First-principles data

Cu₅LiCs₂Se₆ (#134) by DFT (r2SCAN) => cell volume V 648.8 Å³, number of atoms in the cell 28
Cu₃Sc (#139) by DFT-PBE => cell volume V (8 atoms) 115.4 Å³
Al₃CuPtRu (#139) by TM => cell volume V (Z = 4) 317.9 Å³
Sn₂ZnPdCa (#119) by DFT (r2SCAN) => cell volume V 227.7 Å³, number of formula units Z 2
Sn₂NiCu₃Ag₂ (#6) by DFT-PBEsol => cell volume V 120.2 Å³, number of formula units Z 1
ZnRbP (#187) by DFT (LDA) => cell volume V 72.94 Å³, number of atoms in the cell 3
Zr₅Ge₃ (#193) by B3LYP => cell volume V (16 atoms) 324.5 Å³, volume per atom 20.28 Å³
ZrHfN (#156) by PET-OMat-S (machine-learned potential) => cell volume V 47.96 Å³, number of formula units Z 1, volume per atom 15.99 Å³
MoTi₂Si₆ (#21) by DFT-PBEsol => cell volume V 244.2 Å³, number of atoms in the cell 18
β-Zn2P2O7 (C2/m) by MACE-MPA-0 (machine-learned potential) => cell volume V 246.8 Å³, number of formula units Z 2
Al₄SbN₃ (#8) by DFT-PBEsol => cell volume V (16 atoms) 236.8 Å³
Hg3SSeTe (P3m1) by Stillinger-Weber (force field) => cell volume V (6 atoms) 172.3 Å³
SnAs₂O₇ (#15) by r2SCAN+rVV10 => cell volume V (40 atoms) 579.2 Å³, volume per atom 14.48 Å³
Te2Se (P63mc) by HSE06+D3 => cell volume V (Z = 2) 180.9 Å³
La2Ga4O9 (Pbam) by r2SCANh => cell volume V (Z = 2) 392.7 Å³
Cu₅Au₆ (#71) by DFT-PBEsol => cell volume V (Z = 2) 329.0 Å³
In3Ga4NAs6 (Cm) by SevenNet-l3i5+D3(BJ) (machine-learned potential) => cell volume V 645.1 Å³, number of formula units Z 2
ScSbO₄ (#88) by DFT (r2SCAN) => cell volume V (Z = 4) 267.8 Å³
PdKCsC₂ (#156) by hybrid DFT (HSE06) => cell volume V 136.9 Å³, number of formula units Z 1, volume per atom 27.37 Å³
NiPt₂TiSi₄ (#6) by DFT-PBE => cell volume V 118.3 Å³, number of formula units Z 1
Ba5As2 (C2/c) by PET-OMat-S (machine-learned potential) => cell volume V 1238 Å³, number of formula units Z 4
GeIn₂S₂Te₂ (#119) by DFT (r2SCAN) => cell volume V (Z = 2) 372.6 Å³
RbK₃Cl₄F₄ (#38) by DFT (r2SCAN) => cell volume V 543.2 Å³, number of formula units Z 2
AuFeF₆ (#148) by DFT (r2SCAN) => cell volume V (hexagonal axes) 327.3 Å³, number of atoms in the cell 24, volume per atom 13.64 Å³
Au₃Ni (#194) by vdW-DF-C09 => cell volume V (Z = 2) 124.5 Å³, volume per atom 15.57 Å³
InCr₂C (#194) by PET-OMat-S (machine-learned potential) => cell volume V (Z = 2) 102.9 Å³
SiS2 (P21/c) by rVV10 => cell volume V (12 atoms) 277.5 Å³
CuAl2O4 (Fd-3m) by DFT-PBEsol => cell volume V (Z = 8) 528.9 Å³
Ga₃AlP₂As₂ (#160) by DFT (r2SCAN) => cell volume V (hexagonal axes) 516.3 Å³, number of formula units Z 3
LiCo2Pd4Cu (R-3m) by DFT (r2SCAN) => cell volume V (hexagonal axes) 320.2 Å³, number of atoms in the cell 24, volume per atom 13.34 Å³
Hf3Ti2TaPd8 (P4/mmm) by DFT (r2SCAN) => cell volume V 232.5 Å³, number of formula units Z 1
wurtzite CdTe by DFT-PBE => cell volume V (Z = 2) 145.1 Å³